{"formula": "InLaTe", "sg": "No. 129", "xc": "r²SCAN+rVV10", "M_tot per f.u. [μB]": 0.00}
{"formula": "SeTe2", "sg": "No. 5", "xc": "rev-vdW-DF2", "M_tot per f.u. [μB]": 0.00}
{"formula": "SC16 AsGa", "xc": "r2SCAN meta-GGA", "M_tot per f.u. [μB]": 0.00}
{"formula": "Ag2CuAsS4", "sg": "I-42m", "xc": "HSE06 hybrid DFT", "M_tot per f.u. [μB]": 0.00}
{"formula": "FePd6Pt", "sg": "No. 63", "xc": "vdW-DF", "remark": "another spin order may be lower", "M_tot per f.u. [μB]": 4.97}
{"formula": "MgSi3", "sg": "No. 11", "xc": "r2SCAN meta-GGA", "M_tot per f.u. [μB]": 0.00}
{"formula": "Mn4SnH2Si4B2O18", "sg": "P-1", "xc": "r²SCAN+U", "M_tot per f.u. [μB]": 0.00}
{"formula": "ReSe4V", "sg": "No. 187", "xc": "r²SCAN+rVV10", "remark": "another spin order may be lower", "M_tot per f.u. [μB]": 1.46}
{"formula": "O4VZr", "sg": "No. 164", "xc": "LDA (VWN)", "remark": "another spin order may be lower", "M_tot per f.u. [μB]": 1.00}
{"formula": "InNNb3", "sg": "No. 221", "xc": "DFT (PBEsol)", "M_tot per f.u. [μB]": 0.00}
{"formula": "AgPu2F8", "sg": "C2/m", "xc": "r2SCAN meta-GGA", "M_tot per f.u. [μB]": 9.00}
{"formula": "La2Mn3O9", "sg": "No. 12", "xc": "r2SCAN meta-GGA", "M_tot per f.u. [μB]": 0.00}